Simulation summary

Li3Mn2PaSe6 (C2/m) | r²SCAN | cell volume (24 atoms): 507.4 Å³